1. amorphous Ta38Ni26B22W14: DFT-r2SCAN (remark: a learned potential made the glass) ρ 14.008 g cm⁻³, E_form -0.133 eV atom⁻¹
2. Mg2Ni6BC (space group Fm-3m, no. 225): DFT-r2SCAN mass density 6.38 g cm⁻³
3. amorphous Sn50Ga29In21 oxide: r2SCAN+rVV10 (remark: a learned potential made the glass) ρ 6.316 g cm⁻³, elastic modulus 125.959 GPa, ⟨CN_cation⟩ 5.454, bond length averaged over all bonds 2.045 angstrom, E_form -1.825 eV atom⁻¹
4. Y3AlS6 (space group Cmc2_1, no. 36): DFT-r2SCAN mass density 3.53 g cm⁻³, ΔE vs. competing phases -9 meV atom⁻¹, cohesive energy 5.50 eV atom⁻¹
5. ScMo (space group Pm-3m): DFT-r2SCAN mass density 6.23 g cm⁻³, cohesive energy 4.40 eV atom⁻¹, DOS(EF) 1.416 per eV per atom
6. GeSe2 (space group P4_2/nmc, no. 137): r2SCAN+D3(BJ) mass density 4.990 g cm⁻³, mean nearest-neighbour distance 2.381 angstrom, lattice parameter a 3.675 angstrom, cell parameter along the c axis 11.36 angstrom, average distance d_avg from Se to the 2 nearest atoms 2.381 angstrom; vs measured: GeSe2 (layered, α-GeS2 type, P21/c): density = 4.39 g/cm³
7. LaHf4Mo2 (space group Cmmm): DFT-r2SCAN mass density 11.38 g cm⁻³, ΔE vs. competing phases 73 meV atom⁻¹, DOS(EF) 0.86 per eV per atom
8. a-(SiO2)0.76(CaO)0.24: r2SCAN+rVV10 (remark: a learned potential made the glass) ρ 2.572 g cm⁻³, elastic modulus 71.892 GPa, ⟨CN_cation⟩ 4.491, bond length averaged over all bonds 1.873 angstrom, E_form -3.072 eV atom⁻¹